DFT results

* In5AlSb4As2 [Cm]: r2SCAN+D3(BJ)-ATM volume of the unit cell (24 atoms) 753.8 Å³
* Sn3Bi2 [#15]: r2SCAN+rVV10 volume of the unit cell (Z = 8) 1446 Å³
* RuCo2Ni2 [#12]: SevenNet-0 (machine-learned potential) volume of the unit cell 115.2 Å³, number of formula units Z 2
* Sc4InSeS2 [P2/m]: GGA-PBEsol volume of the unit cell (8 atoms) 154.1 Å³, volume per atom 19.27 Å³
* KAl2NbO6 [#15]: GGA-PBEsol volume of the unit cell 574.0 Å³, number of atoms in the cell 40
* Ti3Nb [#139]: GGA-PBE volume of the unit cell 140.2 Å³, number of formula units Z 2
* GdAgOSe [#109]: GGA-PBEsol volume of the unit cell (16 atoms) 303.6 Å³
* tetragonal PbTiO3: r²SCAN volume of the unit cell 65.28 Å³, number of atoms in the cell 5